Simulation summary

| Compound | Space group | Functional | Re(ε) at 633 nm | Imaginary part of the dielectric constant at a wavelength of 633 nm |
|---|---|---|---|---|
| Hf3Zn4Al2 | C2/m | r²SCAN | 3.3 | 18 |
| Ti3O | Cmmm | r²SCAN | 0.33 | 25 |
| Sr5Ag5Zn2 | C2/m | r²SCAN | -9.9 | 10 |
| La2IrZn3Ga4 | P-4m2 | r²SCAN | -6.7 | 21 |
| MgNi2Ga5 | Immm | r²SCAN | -6.8 | 27 |
| LaIrGe2 | Immm | r²SCAN | 5.9 | 14 |
| BaC8 | Fddd | r²SCAN | -5.6 | 2.9 |
| Cs2CoBr4Cl2 | Immm | r²SCAN+U+rVV10 | 2.4 | 0.42 |
| La3Ag2In7 | R-3m | r²SCAN | -3.1 | 28 |
| Nb5Rh | Cmmm | r²SCAN | -13 | 36 |
| Ag8Au2Zn | C2/m | r²SCAN | -18 | 2.4 |
| InRh2Te3 | P-3m1 | r²SCAN | 0.71 | 19 |